TiGeRuO6 (Pc) / r2SCAN / net magnetic moment: 0.00 μB per formula unit